{"compound": "Ba2In2Se5", "space_group": "Pbca, no. 61", "method": "revPBE", "unit cell volume (Z = 8) [Å³]": 2429}
{"compound": "rock-salt zinc sulphide", "space_group": "Fm-3m, no. 225", "method": "HSE06", "unit cell volume (Z = 4) [Å³]": 130.9}
{"compound": "Na2Ge2Cl3Br3", "space_group": "P-4m2, no. 115", "method": "SevenNet-l3i5 (machine-learned potential)", "unit cell volume [Å³]": 308.1, "number of formula units Z": 1}
{"compound": "Ta3Co4Ge4", "space_group": "Immm, no. 71", "method": "SevenNet-l3i5 (machine-learned potential)", "unit cell volume [Å³]": 308.8, "number of atoms in the cell": 22, "volume per atom [Å³]": 14.04}